Simulation summary

Task: estimate the r2SCAN result for Ge2HfO4 (P42/mbc).
Answer: cell volume V (Z = 4) 436.0 Å³

Q: What does PBEsol give for CuPtNi2Al2 (Amm2)?
A: The unit cell volume is 148.6 Å³ and the number of atoms in the cell is 12.

Task: estimate the r2SCAN result for Mg2Y2AgAu3 (I4mm).
Answer: unit cell volume 328.6 Å³ and number of formula units Z 2

Q: What does r2SCAN give for ZnGePAs (Cc)?
A: The volume of the conventional unit cell is 338.5 Å³ and the number of atoms in the cell is 16.